First-principles data

BaCa3Au4 (P4/mmm)
functional: DFT-r2SCAN
interband contribution to ε_2 at 3 eV: 8.7
interband contribution to ε_2 at 5 eV: 5.2

monoclinic Sr₃In₂ (C2/c, No. 15)
functional: DFT-r2SCAN
plasma frequency ω_p: 2.24 eV
√⟨v_F²⟩: 3.20 ×10⁵ m/s
interconnect figure of merit ρλ: 34.1 ×10⁻¹⁶ Ω m²
smallest intraband plasma frequency: 2.05 eV
maximum plasma frequency: 2.44 eV
product of resistivity and electron mean free path along the most favourable axis: 30.8 ×10⁻¹⁶ Ω m²